Chevrel-phase BaMo6S8; r²SCAN; net spin moment: 0.13 Bohr magnetons per atom
Ba2CoInO5 (space group P2_1); r²SCAN+U; largest sphere-integrated spin magnetic moment: 2.70 Bohr magnetons; energy difference E_non-AM − E_AM between the most stable non-altermagnetic and altermagnetic orders: -72 meV per magnetic atom
Ra3CoNb2O9 (space group P-3m1); r²SCAN+U; net spin moment: 0.00 Bohr magnetons per atom
SrAgF4 (space group I4/mcm), on the lattice of CaAgF4; HSE; electronic DOS in a window of about ±0.4 eV centered on the Fermi energy: 0.446 states/eV per atom